Simulation summary

Tl₂PbMgBr₆ (P2₁/c) by r2SCAN+rVV10 -> electric field gradient V_zz at Tl -4.39 ×10²¹ V/m², Tl-site field-gradient asymmetry parameter 0.30, electric field gradient V_zz at Pb 3.29 ×10²¹ V/m², Pb-site field-gradient asymmetry parameter 0.96, electric field gradient V_zz at Mg 0.146 ×10²¹ V/m², Mg-site field-gradient asymmetry parameter 0.81
ScRuIn (I4mm) by r²SCAN -> electric field gradient V_zz at Sc 1.39 ×10²¹ V/m², Sc-site field-gradient asymmetry parameter 0.00, Sc quadrupolar coupling constant C_Q (absolute value) 7.40 MHz, highest pure quadrupole resonance frequency of scandium 1.58 MHz, electric field gradient V_zz at Ru -9.48 ×10²¹ V/m², Ru-site field-gradient asymmetry parameter 0.00
ScHfZn2 (P4/mmm) by r²SCAN -> electric field gradient V_zz at Sc 1.66 ×10²¹ V/m², Sc-site field-gradient asymmetry parameter 0.00, Sc quadrupolar coupling constant C_Q (absolute value) 8.82 MHz, highest pure quadrupole resonance frequency of scandium 1.89 MHz, electric field gradient V_zz at Hf -9.66 ×10²¹ V/m², Hf-site field-gradient asymmetry parameter 0.00
NaMoSbO₅ (P2₁/c) by r²SCAN -> electric field gradient V_zz at Na 0.46 ×10²¹ V/m², Na-site field-gradient asymmetry parameter 0.79, Na quadrupolar coupling constant C_Q (absolute value) 1.16 MHz, highest pure quadrupole resonance frequency of sodium 0.637 MHz, electric field gradient V_zz at Mo 3.28 ×10²¹ V/m², Mo-site field-gradient asymmetry parameter 0.68